With PBEsol, we obtain for rhombohedral potassium niobate [R3m, rhombohedral] a lowest optical phonon at the zone centre (negative if imaginary) of 179.3 cm⁻¹, a mean lattice thermal conductivity at 300 K of 8.203 W/(m K), a lattice thermal conductivity across the c axis at 300 K of 8.362 W/(m K), a lattice thermal conductivity along the c axis at 300 K of 7.886 W/(m K) and a mean lattice thermal conductivity at 300 K with a single isotope of each element of 8.252 W/(m K). Experimentally, KNbO3 (orthorhombic, Amm2) has a thermal conductivity of 4 W/(m K).
Calculations on B2 ruthenium monosilicide (under uniaxial strain of +1.5% in the [110] direction, other dimensions fixed) with PBEsol yield a lowest optical phonon at the zone centre (negative if imaginary) of 204.2 cm⁻¹.
With PBEsol, we obtain for AlBAs2 [R3m, rhombohedral] (under an applied pressure of 5 GPa) a lowest optical phonon at the zone centre (negative if imaginary) of 77.17 cm⁻¹, a mean lattice thermal conductivity at 300 K of 56.62 W/(m K), a lattice thermal conductivity across the c axis at 300 K of 62.77 W/(m K) and a mean lattice thermal conductivity at 300 K with a single isotope of each element of 57.04 W/(m K).
Calculations on Hf2Pd [I4/mmm] (+0.5% biaxial strain in the (001) plane) with SevenNet-0 (machine-learned potential) yield a lowest optical phonon at the zone centre (negative if imaginary) of 80.66 cm⁻¹.
Calculations on Al2ScInN4 [P4mm] with PBEsol yield a lowest optical phonon at the zone centre (negative if imaginary) of 52.13 cm⁻¹.
Calculations on SnGaSrH [P3m1, trigonal] with PBEsol yield a lowest optical phonon at the zone centre (negative if imaginary) of 106.9 cm⁻¹.
Calculations on Al3AsSb2 [P3m1, trigonal] with PBEsol yield a lowest optical phonon at the zone centre (negative if imaginary) of 44.47 cm⁻¹, a mean lattice thermal conductivity at 300 K of 27.06 W/(m K), a lattice thermal conductivity across the c axis at 300 K of 29.52 W/(m K), a lattice thermal conductivity along the c axis at 300 K of 22.15 W/(m K) and a mean lattice thermal conductivity at 300 K with a single isotope of each element of 27.46 W/(m K).
With modified Tersoff (force field), we obtain for lonsdaleite silicon (+2.25% shear, axes [1-100] and [11-20]) a lowest optical phonon at the zone centre (negative if imaginary) of 183.2 cm⁻¹.
With PBE+D3(BJ), we obtain for Janus SnSSe [P3m1, trigonal] a lowest optical phonon at the zone centre (negative if imaginary) of 143.3 cm⁻¹.
Calculations on Ca2ZnN2 [I4/mmm] (at 8 GPa) with PBEsol yield a lowest optical phonon at the zone centre (negative if imaginary) of 161.1 cm⁻¹, a mean lattice thermal conductivity at 300 K of 19.13 W/(m K), a lattice thermal conductivity across the c axis at 300 K of 17.41 W/(m K), a lattice thermal conductivity along the c axis at 300 K of 22.58 W/(m K) and a mean lattice thermal conductivity at 300 K with a single isotope of each element of 20.73 W/(m K).
With PBE, we obtain for GaPbSiH [P3m1, trigonal] a lowest optical phonon at the zone centre (negative if imaginary) of -28.85 cm⁻¹.
Calculations on AlScAs2 [P3m1, trigonal] with PET-MAD-S 1.6 (machine-learned potential) yield a lowest optical phonon at the zone centre (negative if imaginary) of 49.80 cm⁻¹, a mean lattice thermal conductivity at 300 K of 5.922 W/(m K), a lattice thermal conductivity across the c axis at 300 K of 6.658 W/(m K), a lattice thermal conductivity along the c axis at 300 K of 4.449 W/(m K) and a mean lattice thermal conductivity at 300 K with a single isotope of each element of 5.922 W/(m K).